Computed values

compound, symmetry, method, remark, result
ordered IrSn0.75Si0.25, Pm, r²SCAN, -, elastic constant (C44) 30.1 GPa; elastic constant (C55) 88.4 GPa; elastic constant (C66) 95.8 GPa; elastic constant (C15) 0.5 GPa; elastic constant (C25) -5.9 GPa; elastic constant (C35) 5.3 GPa
AgCrF6, P-1, r2SCAN+U+rVV10, -, elastic constant (C45) -1.9 GPa; elastic constant (C46) -8.8 GPa; elastic constant (C56) -15.6 GPa
Mo5Mn5Si6, Amm2, r²SCAN, -, elastic constant (C11) 384 GPa; elastic constant (C12) 76.4 GPa; elastic constant (C13) 80.3 GPa; elastic constant (C22) 335 GPa; elastic constant (C23) 126 GPa; elastic constant (C33) 402 GPa
W3Fe3C, Fd-3m, r²SCAN, -, elastic constant (C11) 460 GPa; elastic constant (C12) 151 GPa; elastic constant (C44) 119 GPa
V6Ga2Al, P-1, r²SCAN, -, elastic constant (C44) 86.2 GPa; elastic constant (C55) 83.7 GPa; elastic constant (C66) 62.3 GPa; elastic constant (C14) 6.1 GPa; elastic constant (C15) -9.0 GPa; elastic constant (C16) -1.5 GPa
Mg6PtAg2, P-3m1, r²SCAN, -, elastic constant (C11) 119 GPa; elastic constant (C12) 48.1 GPa; elastic constant (C13) 23.6 GPa; elastic constant (C33) 120 GPa; elastic constant (C44) 21.0 GPa; elastic constant (C14) -14.9 GPa
LaYCu2O2Te2, P4mm, r²SCAN, -, elastic constant (C11) 158 GPa; elastic constant (C12) 42.6 GPa; elastic constant (C13) 52.3 GPa; elastic constant (C33) 95.0 GPa; elastic constant (C44) -0.4 GPa; elastic constant (C66) 38.4 GPa
Nb(AsF6)F4, P-1, r2SCAN+rVV10, -, elastic constant (C11) 38.2 GPa; elastic constant (C12) 12.8 GPa; elastic constant (C13) 7.1 GPa; elastic constant (C22) 22.7 GPa; elastic constant (C23) 5.7 GPa; elastic constant (C33) 25.0 GPa
ordered YGe0.5Si0.5, P2_1/m, r²SCAN, -, elastic constant (C44) 93.0 GPa; elastic constant (C55) 65.7 GPa; elastic constant (C66) 53.6 GPa; elastic constant (C15) -11.7 GPa; elastic constant (C25) 16.5 GPa; elastic constant (C35) 0.2 GPa
Ca2PdGe2, C2/m, r²SCAN, -, elastic constant (C46) 7.2 GPa
lithium aluminum molybdate, P-1, r²SCAN, -, elastic constant (C44) 33.7 GPa; elastic constant (C55) 48.0 GPa; elastic constant (C66) 40.7 GPa; elastic constant (C14) 9.1 GPa; elastic constant (C15) 4.5 GPa; elastic constant (C16) -8.5 GPa
ScZr2Ga6, P6/mmm, r²SCAN, -, elastic constant (C11) 224 GPa; elastic constant (C12) 80.5 GPa; elastic constant (C13) 67.8 GPa; elastic constant (C33) 121 GPa; elastic constant (C44) 74.4 GPa
NaMnP, P4/nmm, r²SCAN, -, elastic constant (C11) 109 GPa; elastic constant (C12) 6.5 GPa; elastic constant (C13) 24.6 GPa; elastic constant (C33) 80.1 GPa; elastic constant (C44) 27.1 GPa; elastic constant (C66) 36.8 GPa
TiP2S6, R3, r2SCAN+rVV10, -, elastic constant (C11) 78.6 GPa; elastic constant (C12) 22.0 GPa; elastic constant (C13) 2.3 GPa; elastic constant (C33) 30.3 GPa; elastic constant (C44) 7.8 GPa; elastic constant (C14) -0.4 GPa
CrGe2F6, C2/c, r2SCAN+U+rVV10, elastically unstable, elastic constant (C11) 46.5 GPa; elastic constant (C12) 0.3 GPa; elastic constant (C13) -0.1 GPa; elastic constant (C22) 17.9 GPa; elastic constant (C23) 6.2 GPa; elastic constant (C33) 19.1 GPa
MnTaMoO6, P4_2nm, r2SCAN+U, -, elastic constant (C11) 252 GPa; elastic constant (C12) 157 GPa; elastic constant (C13) 138 GPa; elastic constant (C33) 320 GPa; elastic constant (C44) 81.0 GPa; elastic constant (C66) 177 GPa
SrMnGaP, P4/nmm, r2SCAN+rVV10, -, elastic constant (C11) 99.2 GPa; elastic constant (C12) 29.4 GPa; elastic constant (C13) 25.5 GPa; elastic constant (C33) 98.1 GPa; elastic constant (C44) 9.0 GPa; elastic constant (C66) 23.2 GPa
ordered Hf0.25Ti0.75P, P3m1, r²SCAN, -, elastic constant (C11) 236 GPa; elastic constant (C12) 87.6 GPa; elastic constant (C13) 99.6 GPa; elastic constant (C33) 268 GPa; elastic constant (C44) 138 GPa; elastic constant (C14) -3.7 GPa
C23H27BrO4, P1, r2SCAN+rVV10, -, elastic constant (C44) 8.6 GPa; elastic constant (C55) 4.9 GPa; elastic constant (C66) 8.1 GPa; elastic constant (C14) 3.0 GPa; elastic constant (C15) 2.2 GPa; elastic constant (C16) 3.3 GPa
ScZrIr2Ga4, Amm2, r²SCAN, -, elastic constant (C44) 30.0 GPa; elastic constant (C55) 67.8 GPa; elastic constant (C66) 90.9 GPa
CaNb2O6, C2/m, r²SCAN, -, elastic constant (C46) 12.9 GPa
Ca2PdScO6, P2_1/c, r²SCAN, -, elastic constant (C44) 83.6 GPa; elastic constant (C55) 64.6 GPa; elastic constant (C66) 80.8 GPa; elastic constant (C15) -2.7 GPa; elastic constant (C25) -0.5 GPa; elastic constant (C35) 2.8 GPa
Ca5Al2N4, Cmce, r²SCAN, -, elastic constant (C44) 50.5 GPa; elastic constant (C55) 55.9 GPa; elastic constant (C66) 51.2 GPa
ThZn4, I4/mmm, r²SCAN, -, elastic constant (C11) 177 GPa; elastic constant (C12) 43.5 GPa; elastic constant (C13) 76.8 GPa; elastic constant (C33) 132 GPa; elastic constant (C44) 66.6 GPa; elastic constant (C66) 46.7 GPa
SiP2S6, R3, r2SCAN+rVV10, -, elastic constant (C11) 118 GPa; elastic constant (C12) 28.8 GPa; elastic constant (C13) 0.7 GPa; elastic constant (C33) 37.1 GPa; elastic constant (C44) 7.3 GPa; elastic constant (C14) -0.8 GPa
CuMgF5, C2/c, r²SCAN, -, elastic constant (C44) 12.9 GPa; elastic constant (C55) 71.6 GPa; elastic constant (C66) 19.9 GPa; elastic constant (C15) 55.2 GPa; elastic constant (C25) -17.5 GPa; elastic constant (C35) -14.8 GPa
La2NiCu, P2_1/m, r²SCAN, -, elastic constant (C44) 6.3 GPa; elastic constant (C55) 9.7 GPa; elastic constant (C66) 11.7 GPa; elastic constant (C15) -0.8 GPa; elastic constant (C25) 2.5 GPa; elastic constant (C35) -6.3 GPa
Co(C10H8N2)(C2O4), C2, r2SCAN+rVV10, -, elastic constant (C44) 1.5 GPa; elastic constant (C55) 39.3 GPa; elastic constant (C66) 1.4 GPa; elastic constant (C15) 29.2 GPa; elastic constant (C25) 7.9 GPa; elastic constant (C35) 26.8 GPa
Nb5Au, Cmmm, r²SCAN, -, elastic constant (C11) 260 GPa; elastic constant (C12) 132 GPa; elastic constant (C13) 149 GPa; elastic constant (C22) 289 GPa; elastic constant (C23) 148 GPa; elastic constant (C33) 263 GPa
Y3Zn, Immm, r²SCAN, -, elastic constant (C11) 89.7 GPa; elastic constant (C12) 23.5 GPa; elastic constant (C13) 35.8 GPa; elastic constant (C22) 91.3 GPa; elastic constant (C23) 18.1 GPa; elastic constant (C33) 98.9 GPa
RhPt2Zn5, I4/mmm, r²SCAN, -, elastic constant (C11) 234 GPa; elastic constant (C12) 147 GPa; elastic constant (C13) 137 GPa; elastic constant (C33) 202 GPa; elastic constant (C44) 78.8 GPa; elastic constant (C66) 109 GPa
Mn3NiRh12, P4/mmm, r²SCAN, -, elastic constant (C11) 331 GPa; elastic constant (C12) 176 GPa; elastic constant (C13) 172 GPa; elastic constant (C33) 332 GPa; elastic constant (C44) 152 GPa; elastic constant (C66) 160 GPa